Simulation summary

orthorhombic Ti3GeO8 (C222, no. 21), at 600 K / DFT (r2SCAN) / ω at 50% κ_ph accumulation (100 nm grains): 111 cm-1 / ω at 90% κ_ph accumulation (100 nm grains): 295 cm-1
rutile cobalt(II) fluoride / BLYP (remark: in its own antiferromagnetic order) / total magnetic moment per atom: 0.00 μB per atom